First-principles data

Q: What does PET-OMat-S (machine-learned potential) give for NiMnAsBr in #156?
A: The unit cell volume (4 atoms) is 79.69 Å³.

Q: What does PBEsol give for ScYN2 in P4/nmm?
A: The volume of the conventional unit cell is 102.6 Å³, the number of atoms in the cell is 8 and the volume per atom is 12.83 Å³.

Task: estimate the HSE06+D3(BJ) result for AlGaCa₂ in #160.
Answer: unit cell volume (hexagonal axes) 348.1 Å³ and number of formula units Z 3

Q: What does BLYP give for niobium diphosphide in #12?
A: The cell volume V is 205.9 Å³ and the number of formula units Z is 4.

Task: estimate the r2SCAN+rVV10 result for spinel Co3Se4 in Fd-3m.
Answer: conventional cell volume (Z = 8) 980.6 Å³

Task: estimate the PBE result for Ga₄Mn in #229.
Answer: unit cell volume (10 atoms) 179.3 Å³

Q: What does r2SCAN+U give for AgVO4 in C2/c?
A: The volume of the conventional unit cell is 390.0 Å³ and the number of formula units Z is 4.

Task: estimate the SevenNet-l3i5 (machine-learned potential) result for Co₂Ce₂Si₃Ge₃ in #5.
Answer: unit-cell volume 339.3 Å³ and number of formula units Z 2

Q: What does r2SCAN+rVV10 give for TiRuAs in Ima2?
A: The unit cell volume is 529.6 Å³ and the number of atoms in the cell is 36.

Q: What does r2SCAN+rVV10 give for SF₈ in #148?
A: The unit cell volume (hexagonal axes) is 733.9 Å³, the number of atoms in the cell is 54 and the volume per atom is 13.59 Å³.

Task: estimate the r2SCAN+rVV10 result for CaCrO4 in I41/amd.
Answer: cell volume (Z = 4) 322.3 Å³

Task: estimate the r2SCAN result for Al₂PdPt in #225.
Answer: unit-cell volume 228.5 Å³ and number of atoms in the cell 16

Q: What does r2SCAN give for BiAlRuO6 in P42nm?
A: The unit cell volume is 200.2 Å³, the number of atoms in the cell is 18 and the volume per atom is 11.12 Å³.

Q: What does HSE06 give for InAg₂Pt in #119?
A: The unit cell volume is 140.4 Å³ and the number of formula units Z is 2.

Task: estimate the N12 result for PdMn₅ in #164 (remark: doubtful).
Answer: unit cell volume (Z = 1) 67.04 Å³

Q: What does r2SCAN give for La₅Si₃ in #12?
A: The volume of the unit cell is 945.9 Å³ and the number of formula units Z is 4.

Q: What does r2SCAN give for silver indium tungstate in #13?
A: The conventional cell volume (Z = 2) is 302.2 Å³ and the volume per atom is 12.59 Å³.

Q: What does CHGNet 0.3.0 (machine-learned potential) give for B2 ruthenium aluminide?
A: The unit cell volume is 26.96 Å³ and the number of formula units Z is 1.

Q: What does r2SCAN give for RaEuHfZrO6 in F-43m?
A: The unit cell volume is 585.2 Å³ and the number of formula units Z is 4.

Task: estimate the r2SCAN+rVV10 result for Cu₃Co₃La₃Ca₂Li in #5.
Answer: volume of the conventional unit cell (24 atoms) 509.3 Å³

Task: estimate the r2SCAN+D4 result for C₈O₄S₂ in #58.
Answer: unit-cell volume (Z = 2) 395.9 Å³ and volume per atom 14.14 Å³

Q: What does PET-OMat-S (machine-learned potential) give for Cd₂SnSeTe₂ in #164?
A: The unit-cell volume is 169.6 Å³ and the number of formula units Z is 1.

Q: What does EAM (force field) give for CuCo in #164?
A: The unit-cell volume is 46.09 Å³ and the number of formula units Z is 2.

Q: What does vdW-DF3-opt1 give for LiNa₂As in #194?
A: The unit-cell volume is 169.2 Å³ and the number of formula units Z is 2.

Task: estimate the PBEsol result for iron in #225.
Answer: volume of the unit cell (4 atoms) 39.38 Å³

Q: What does r2SCAN give for HgTa₁₄Te₂Se₂ in #115?
A: The unit-cell volume is 417.6 Å³ and the number of atoms in the cell is 19.

Q: What does r2SCAN+rVV10 give for AuSr₂Sb in #225?
A: The unit cell volume is 480.8 Å³ and the number of atoms in the cell is 16.

Q: What does OFR2 give for MgSr₂Ba in #123?
A: The cell volume V is 189.0 Å³ and the number of formula units Z is 1.

Task: estimate the SevenNet-0 (machine-learned potential) result for ordered Hf₀.₂₅Zr₀.₇₅Al₃ in #38.
Answer: cell volume V 557.1 Å³ and number of atoms in the cell 32

Task: estimate the MACE-MPA-0+D3(BJ) (machine-learned potential) result for ordered W₀.₅Mo₀.₅S₁.₇₅Se₀.₂₅ in #8.
Answer: volume of the unit cell (24 atoms) 437.5 Å³

Task: estimate the r2SCAN result for In₃Lu₅ in #193.
Answer: conventional cell volume 429.3 Å³ and number of formula units Z 2

Task: estimate the r2SCAN+rVV10 result for NiHgRb₂Cl₆ in #164.
Answer: unit cell volume (Z = 1) 266.5 Å³